DFT results

FeTe3 (space group P21/m) | PBEsol+DMFT | γ 12.036 mJ/(mol K²)